Computed values

SOGGA run on CrIr₂Zn (No. 123) finished: volume per atom = 13 Å³/atom
r²SCAN run on Cd3SeTe2 (C2/c) finished: volume per atom = 27 Å³/atom
HSE run on Y₃Ga₅SiO₁₄ (No. 143) finished: calculated min. direct gap = 5.48 eV, calculated electronic band gap Eg with SOC included = 5.46 eV
r²SCANh run on GaAl₃P₂S₃ (No. 4) finished: electronic contribution to the dielectric constant = 5.60, minimum optical phonon frequency at q = 0 = 87 cm^-1, highest Γ-point phonon frequency including LO–TO splitting = 559 cm^-1